DFT results

Crystal & Space group & Functional & Magnetic moment [μB/formula unit] \\
\hline
ytterbium copper germanide YbCuGe & P6_3/mmc, No. 194 & r2SCAN & 0.00 \\